Calculated properties

1. Si4CSn3 in Cm: MACE-MPA-0 (machine-learned potential) conventional cell volume (Z = 2) 339.4 Å³
2. monoclinic AlGa3As4 in Cm: GFN1-xTB (tight binding) conventional cell volume 374.6 Å³, number of formula units Z 2, volume per atom 23.41 Å³
3. Hg6Cd2SeS3Te4 in Pm: Stillinger-Weber (force field) conventional cell volume 471.5 Å³, number of formula units Z 1, volume per atom 29.47 Å³
4. tetragonal Cu3TaTi4 in P4/mmm: GGA-PBEsol conventional cell volume (Z = 1) 117.1 Å³
5. cubic LiK2SbCl6 in Fm-3m: PET-OMat-S (machine-learned potential) conventional cell volume (Z = 4) 1135 Å³, volume per atom 28.37 Å³
6. orthorhombic Re4Al6La6Sr6Ba3O35 in Immm: HSE06 hybrid DFT conventional cell volume 1529 Å³, number of formula units Z 2
7. tetragonal Au4V3Nb in I4/mmm: GGA-PBEsol (remark: doubtful) conventional cell volume (Z = 2) 248.9 Å³
8. cubic CuMgN in F-43m: GGA-PBE conventional cell volume (12 atoms) 137.4 Å³